{"formula": "Ti3AlC2", "sg": "P63/mmc", "xc": "hybrid DFT (HSE06)", "formation enthalpy [eV/atom]": -0.90}
{"formula": "TeO2", "sg": "P21/c", "experiment": "TeO2 (P41212): formation enthalpy -77.58 kcal/mol (291 K)", "xc": "r2SCAN+rVV10", "formation enthalpy [eV/atom]": -1.08}
{"formula": "monoclinic Au3Pd2Mg2", "sg": "C2/m", "xc": "DFT (r2SCAN)", "formation enthalpy [eV/atom]": -0.51}
{"formula": "rhombohedral BiInPd4Mn2", "sg": "R-3m", "xc": "hybrid DFT (HSE06)", "remark": "doubtful: it includes the strain energy of another functional's geometry", "formation enthalpy [eV/atom]": -0.64}
{"formula": "Ba5P2OSe", "sg": "Cmc21", "xc": "r2SCAN+rVV10", "formation enthalpy [eV/atom]": -1.83}
{"formula": "UN", "sg": "Fm-3m", "experiment": "formation enthalpy -69.5 kcal/mol (298 K)", "xc": "HSEsol", "formation enthalpy [eV/atom]": -1.66}
{"formula": "K2MgTiTe4", "sg": "I-42m", "xc": "WC", "formation enthalpy [eV/atom]": -0.83}
{"formula": "TaRh2Al3", "sg": "P4/mmm", "xc": "DFT (PBEsol)", "formation enthalpy [eV/atom]": -0.79}
{"formula": "tetragonal MnYO4", "sg": "I41/amd", "xc": "DFT (r2SCAN)", "formation enthalpy [eV/atom]": -2.64}
{"formula": "trigonal CuAsTeO6", "sg": "P-31c", "xc": "r2SCAN+U", "formation enthalpy [eV/atom]": -1.08}
{"formula": "hexagonal Pr3Yb3B5O15", "sg": "P63mc", "xc": "hybrid DFT (HSE06)", "formation enthalpy [eV/atom]": -3.04}
{"formula": "RbAlSbH", "sg": "P3m1", "xc": "DFT (PBEsol)", "formation enthalpy [eV/atom]": -0.35}